DFT results

Task: estimate the rev-vdW-DF2 result for Lu2SeS2 in R-3m.
Answer: mass per unit volume 6.59 g/cm3